Computed values

formula; symmetry; theory; net magnetization [T]; spin polarization ratio at the Fermi level [%]
tetragonal Ni12Y; I4/mmm; r2SCAN meta-GGA; 0.54; -77
V2CrNi; P4/mmm; r2SCAN meta-GGA; 0.38; 30